First-principles data

| formula | space group | case | theory | remark | defect formation energy E^f for a mid-gap Fermi level [eV] |
|---|---|---|---|---|---|
| SrP2 | #14 | vacant Sr site, site 2a at 0 0 0, in the growth that favours it most | r2SCAN with HSE06 band edges | further charges may be stable | 1.24 |
| tetragonal MgBa2Si2O7 | - | vacant O site, site 4e at 0.36 0.86 0.75, in the growth that favours it most | r2SCAN with HSE06 band edges | further charges may be stable | 1.04 |
| LaSbS2Br2 | #14 | Sn at the Sb position, site 4e at 0.23 0.66 0.95, in the growth that favours it most | r2SCAN+rVV10 with HSE06 band edges | further charges may be stable | 0.29 |
| AlZnLa3S7 | #173 | antisite Zn on the Al sublattice, in the growth that favours it most | r2SCAN with HSE06 band edges | further charges may be stable | 0.41 |
| Zn2Li3SbO6 | #12 | vacant Li site, site 2a at 0 0 0, in the growth that favours it most | r2SCAN with HSE06 band edges | further charges may be stable | 0.64 |
| MgO | Fm-3m | interstitial Co, in the growth that favours it most | r2SCAN with HSE06 band edges | further charges may be stable | 7.91 |
| mullite-type Al4Bi2O9 | - | Bi self-interstitial, in the growth that favours it most | r2SCAN with HSE06 band edges | further charges may be stable | 4.37 |
| C6H4Ag2N8 | #33 | vacant Ag site, site 4a at 0.15 0.79 0.39, in equilibrium with the phases into which the crystal would decompose | r2SCAN+rVV10 with HSE06 band edges | further charges may be stable | 0.41 |